First-principles data

Q: What does r2SCAN give for monoclinic La8ZnSi2 (C2/m)?
A: The log moment slope with log volume is 16.5 and the hydrostatic bulk modulus is 35.3 GPa.

Task: estimate the r2SCAN+rVV10 result for cubic potassium sulphide (K2S) (Fm-3m).
Answer: electron effective mass 0.38 electron masses